DFT results

YRh6Zn5 (space group Immm) was studied in r²SCAN, where its mean Bader basin volume (Y) equals 12.3 Å³, its mean Bader basin volume (Rh) equals 17.2 Å³ and its mean Bader basin volume (Zn) equals 11.2 Å³. Within r²SCAN, CoGaGe2 (space group Cmcm) is found to have a mean Bader basin volume (Co) of 12.7 Å³, a mean Bader basin volume (Ga) of 14.6 Å³ and a mean Bader basin volume (Ge) of 16.1 Å³. Ni5CuZn3 (space group P-62m) was studied in r²SCAN, where its mean Bader basin volume (Ni) equals 11.6 Å³, its mean Bader basin volume (Cu) equals 11.3 Å³ and its mean Bader basin volume (Zn) equals 11.1 Å³. VOTe (space group Pmmn) was studied in r²SCAN+rVV10, where its mean Bader basin volume (V) equals 9.2 Å³, its mean Bader basin volume (O) equals 9.5 Å³ and its mean Bader basin volume (Te) equals 33.9 Å³. ZrTaS4 (space group P2/m) was studied in r²SCAN+rVV10, where its mean Bader basin volume (Zr) equals 12.2 Å³, its mean Bader basin volume (Ta) equals 12.3 Å³ and its mean Bader basin volume (S) equals 25.3 Å³. CaVBr4 (space group C2/m) was studied in r²SCAN+U+rVV10, where its mean Bader basin volume (Ca) equals 13.3 Å³, its mean Bader basin volume (V) equals 12.7 Å³ and its mean Bader basin volume (Br) equals 36.6 Å³. Within r²SCAN, TlSb(SO4)2 (space group P-3) is found to have a mean Bader basin volume (Tl) of 30.9 Å³, a mean Bader basin volume (Sb) of 15.7 Å³, a mean Bader basin volume (S) of 3.6 Å³ and a mean Bader basin volume (O) of 16.4 Å³. CrF3 (chromic fluoride) (space group R-3c) was studied in r²SCAN+U, where its mean Bader basin volume (Cr) equals 7.5 Å³ and its mean Bader basin volume (F) equals 13.0 Å³. Within r²SCAN+rVV10, Sr4SbS2 (space group Cmcm) is found to have a mean Bader basin volume (Sr) of 21.8 Å³, a mean Bader basin volume (Sb) of 58.7 Å³ and a mean Bader basin volume (S) of 37.1 Å³. Zr6GaC4 (space group Cmcm) was studied in r²SCAN, where its mean Bader basin volume (Zr) equals 13.6 Å³, its mean Bader basin volume (Ga) equals 25.4 Å³ and its mean Bader basin volume (C) equals 15.1 Å³. Ti2Mn2CoIrGe2 (space group P-4m2) was studied in r²SCAN, where its mean Bader basin volume (Ti) equals 8.9 Å³, its mean Bader basin volume (Mn) equals 11.9 Å³, its mean Bader basin volume (Co) equals 13.2 Å³, its mean Bader basin volume (Ir) equals 19.0 Å³ and its mean Bader basin volume (Ge) equals 13.8 Å³. Cs2AcBiSe4 (space group P2/m) was studied in r²SCAN+rVV10, where its mean Bader basin volume (Cs) equals 39.1 Å³, its mean Bader basin volume (Bi) equals 25.1 Å³, its mean Bader basin volume (Ac) equals 26.0 Å³ and its mean Bader basin volume (Se) equals 39.4 Å³.